C18H15ClO4 in P21 was studied in r2SCAN+rVV10, where its E above hull equals 229 meV/atom, its cohesion energy equals 5.11 eV/atom and its mass density equals 1.42 g cm⁻³.
CsAu2SbSe4 in I222 was studied in r2SCAN+rVV10, where its Vzz at the Cs nucleus equals 4.07 ×10²¹ V/m², its ηQ(Cs) equals 0.30, its absolute value of eQV_zz/h at the cesium nucleus equals 0.337 MHz, its highest-frequency Cs NQR line equals 0.072 MHz, its Vzz at the Sb nucleus equals 2.29 ×10²¹ V/m² and its ηQ(Sb) equals 0.31.
Cr2SnPoO8 in Cmmm was studied in DFT-HSE06, where its size of the largest magnetic moment inside any chromium atomic sphere equals 2.41 Bohr magnetons.
2H-silver cobalt oxide in P63/mmc was studied in r2SCAN+U + SOC, where its Seebeck coefficient Sa of the undoped material at 900 K equals -562 μV/K and its Seebeck tensor component Scc at 900 K without doping equals -772 μV/K.
Within HSE06 + SOC, positive charge carriers (holes) in Mg5ZnO6 in C2/m is found to have a thermopower S with 1e+18 carriers/cm³ at 900 K of 792 μV/K, a thermopower S with 1e+19 carriers/cm³ at 900 K of 594 μV/K, a thermopower S with 1e+20 carriers/cm³ at 900 K of 398 μV/K and a thermopower S with 1e+21 carriers/cm³ at 900 K of 222 μV/K.
Negative charge carriers (e⁻) in MgSn2O5 in Cmcm was studied in HSE06 + SOC, where its maximum power factor divided by relaxation time at 300 K equals 2.3 ×10¹⁰ W/(m K² s), its maximum power factor divided by relaxation time at 600 K equals 6.3 ×10¹⁰ W/(m K² s) and its maximum power factor divided by relaxation time at 900 K equals 11 ×10¹⁰ W/(m K² s).
ZnNbF6 in P312 was studied in DFT (LDA) (remark: without LO-TO splitting), where its highest-frequency Γ mode without LO–TO splitting equals 625 1/cm.
Within DFT-r2SCAN, LiKSO4 in I-4 (lattice parameters set to LiAgSO4 values) is found to have an average nearest-neighbor distance of 1.681 Å and a K-site bond length averaged over the 4 nearest neighbours of 2.577 Å.
TlCrGeS3 in P21/m was studied in DFT-r2SCAN, where its mean Tl Bader volume equals 30.6 Å^3, its mean Cr Bader volume equals 9.8 Å^3, its mean Ge Bader volume equals 16.8 Å^3 and its mean S Bader volume equals 25.9 Å^3.
Within r2SCAN+U, Ni2Ge3O8 in C2/m is found to have an occupation n_3d per Ni atom of 8.2, a DOS-weighted average of E − E_VBM over occupied Ni 3d states of -2.67 eV, an occupation n_4s per Ge atom of 0.6, a DOS-weighted average of E − E_VBM over occupied Ge 4s states of -8.05 eV, an occupation n_4p per Ge atom of 0.9 and a DOS-weighted average of E − E_VBM over occupied Ge 4p states of -5.02 eV.
YInSeS in R3m was studied in DFT-HSE06, where its theoretical energy gap equals 1.4 eV.
Within AM05, YAgSSe in P21 is found to have a directional harmonic mean hole mass ⟨1/mh*⟩⁻¹ of 0.502 m_e.
A phosphorus antisite on the indium site complexed with an indium monovacancy (P_In–V_In) in zinc blende indium phosphide was studied in DFT-HSE06 (remark: P_In–v_In can rearrange into a lower defect), where its spin magnetic moment in the 0 charge state equals 1 Bohr magnetons and its spin magnetic moment in the -1 charge state equals 0 Bohr magnetons.
ordered In0.8Ga0.2Sb in Imm2 was studied in PET-OMAD-S+D3(BJ) (machine-learned potential), where its heat of formation equals 0.0 eV/atom.
Within HSE06 + SOC, In0.5625Ga0.4375As/In0.8125Ga0.1875P on InP(001) is found to have a conduction band offset Ec(In0.8125Ga0.1875P) − Ec(In0.5625Ga0.4375As) of 0.383 eV, a valence band offset Ev(In0.5625Ga0.4375As) − Ev(In0.8125Ga0.1875P) of 0.384 eV, a theoretical band gap Eg of In0.5625Ga0.4375As of 0.601 eV and a theoretical band gap Eg of In0.8125Ga0.1875P of 1.368 eV.
Within SevenNet-0+D3(BJ) (machine-learned potential), BaSe2O6 in R3 is found to have a K0 of 9 GPa.